{"compound": "monoclinic LiVSiO5", "space_group": "#11", "method": "r2SCAN", "net magnetic moment [μB per formula unit]": 0.00}
{"compound": "C14 ZrMn2", "method": "LDA", "net magnetic moment [μB per formula unit]": 0.00}
{"compound": "CaMg2As2", "space_group": "P-3m1", "method": "r2SCAN", "net magnetic moment [μB per formula unit]": 0.00}
{"compound": "TiW2CrCo8", "space_group": "P3m1", "method": "PBEsol", "remark": "another spin order may be lower", "net magnetic moment [μB per formula unit]": 4.90}
{"compound": "orthorhombic perovskite SmFeO3", "method": "r2SCAN+U", "remark": "in its own antiferromagnetic order; 4f moments left out", "net magnetic moment [μB per formula unit]": 0.00}
{"compound": "trigonal Rb3Cu2ZnF9", "space_group": "#164", "method": "r2SCAN", "net magnetic moment [μB per formula unit]": 2.00}
{"compound": "trigonal AlSiCN", "space_group": "#156", "method": "optB86b-vdW", "net magnetic moment [μB per formula unit]": 0.00}
{"compound": "tetragonal NaCuIn2S4", "space_group": "#121", "method": "PBEsol", "net magnetic moment [μB per formula unit]": 0.00}
{"compound": "tetragonal Sr2Mn3P2S2", "space_group": "#129", "method": "r2SCAN+rVV10", "net magnetic moment [μB per formula unit]": 0.00}
{"compound": "orthorhombic AgMg2GaSe4", "space_group": "#31", "method": "r2SCAN", "net magnetic moment [μB per formula unit]": 0.00}
{"compound": "cubic CaMg", "space_group": "#221", "method": "PBEsol", "net magnetic moment [μB per formula unit]": 0.00}
{"compound": "SrCaBr2F2", "space_group": "Pmma", "method": "HSE06", "net magnetic moment [μB per formula unit]": 0.00}